With r2SCAN+U, we obtain for Fe2O5P (C2/c, monoclinic) a rms displacement along one axis at 0 K (Fe) of 0.042 Å, a rms displacement along one axis at 0 K (P) of 0.038 Å and a rms displacement along one axis at 0 K (O) of 0.058 Å. With DFT-r2SCAN, we obtain for PdSr (Cmcm, orthorhombic) a rms displacement along one axis at 0 K (Sr) of 0.046 Å and a rms displacement along one axis at 0 K (Pd) of 0.046 Å. Calculations on Ti6C2N (P42/mnm) with DFT-r2SCAN yield a rms displacement along one axis at 0 K (Ti) of 0.039 Å, a rms displacement along one axis at 0 K (C) of 0.052 Å and a rms displacement along one axis at 0 K (N) of 0.050 Å. Calculations on F2Ho2OSe (P6_3/m, hexagonal) with DFT-r2SCAN yield a rms displacement along one axis at 0 K (Ho) of 0.030 Å, a rms displacement along one axis at 0 K (O) of 0.052 Å, a rms displacement along one axis at 0 K (Se) of 0.039 Å and a rms displacement along one axis at 0 K (F) of 0.058 Å. Calculations on Ca3H2Pb (Cmcm, orthorhombic) with DFT-r2SCAN yield a rms displacement along one axis at 0 K (Ca) of 0.057 Å, a rms displacement along one axis at 0 K (Pb) of 0.038 Å and a rms displacement along one axis at 0 K (H) of 0.135 Å. With DFT-r2SCAN, we obtain for Y2Zr2O7 (Fd-3m) a rms displacement along one axis at 0 K (Y) of 0.042 Å, a rms displacement along one axis at 0 K (Zr) of 0.033 Å and a rms displacement along one axis at 0 K (O) of 0.059 Å. Calculations on MgAgAs-type AuErSn with DFT-r2SCAN yield a rms displacement along one axis at 0 K (Er) of 0.032 Å, a rms displacement along one axis at 0 K (Au) of 0.033 Å and a rms displacement along one axis at 0 K (Sn) of 0.035 Å. With DFT-r2SCAN, we obtain for Cu2FeSiS4 (I-42m) a rms displacement along one axis at 0 K (Cu) of 0.052 Å, a rms displacement along one axis at 0 K (Fe) of 0.048 Å, a rms displacement along one axis at 0 K (Si) of 0.048 Å and a rms displacement along one axis at 0 K (S) of 0.049 Å.